Computed values

Within r2SCAN, AgBa₂Pt₄Sb₃ (space group P-4m2) is found to have a unscreened plasma energy of free electrons of 4.05 eV, a least unscreened plasma energy over polarisations of 3.15 eV, a lowest plasmon of 11.94 eV, a sunlight absorbed by an opaque piece of 48 %, a daylight through a 10 nm film of 31 % and a width of hyperbolic range of 0.00 eV.

Within r2SCAN, Nb2VFe (space group P4/mmm) is found to have a unscreened plasma energy of free electrons of 5.17 eV, a lowest plasmon of 10.97 eV, a plasmonic quality −ε1/ε2 at 633 nm of 0.15, a sunlight absorbed by an opaque piece of 33 %, a daylight through a 10 nm film of 15 % and a width of hyperbolic range of 0.00 eV.